Calculated properties

Q: What does PBEsol give for Zn$_6$Cd$_2$Mg in C2/m, No. 12?
A: The DOS within ~0.2 eV of E$_F$ is 0.248 states/eV per atom.

Q: What does rMS-RPBEl give for ordered Mg$_{0.5}$Zn$_{0.5}$Rh in Fm-3m, No. 225?
A: The DOS within ~0.2 eV of E$_F$ is 0.638 states/eV per atom and the mean carrier speed at the Fermi energy is 5.702 10⁵ m/s.

Task: estimate the HSE12s result for the (100) NiNb$_2$Ge$_2$ surface in C2/m, No. 12 (8.6 Å thick film).
Answer: DOS within ~0.2 eV of E$_F$ 0.417 states/eV per atom

Q: What does HSE06 give for SnAg$_2$Au$_2$Sb in I4mm, No. 107?
A: The DOS within ~0.2 eV of E$_F$ is 0.298 states/eV per atom.

Task: estimate the LDA result for RuAlTi$_2$N$_4$ in P-6m2, No. 187.
Answer: DOS within ~0.2 eV of E$_F$ 0.333 states/eV per atom

Task: estimate the LDA result for ScAg5Si in P4/mmm.
Answer: DOS within ~0.2 eV of E$_F$ 0.496 states/eV per atom

Task: estimate the WC result for Zr2WMo in P4mm.
Answer: DOS within ~0.2 eV of E$_F$ 1.007 states/eV per atom and mean carrier speed at the Fermi energy 3.773 10⁵ m/s

Task: estimate the HSE12 result for CuFeHf$_2$ in P4/mmm, No. 123.
Answer: DOS within ~0.2 eV of E$_F$ 0.504 states/eV per atom, degree of spin polarisation around E$_F$ -20.72 % and largest local spin magnetic moment μ$_{spin}$ 2.081 μB